Simulation summary

compound & space group & method & remark & magnetic moment per formula unit [μB] \\
\hline
TaNbO$_2$N$_2$ & P2$_1$ & r2SCAN & - & 0.00 \\
zircon-type holmium chromate & - & HSE06 & 4f moments left out & 0.00 \\